Within r²SCAN, tetragonal MgC₂ (magnesium acetylide) (P4₂/mnm) is found to have an average Bader volume of Mg of 5.7 Å³ and an average Bader volume of C of 16.3 Å³.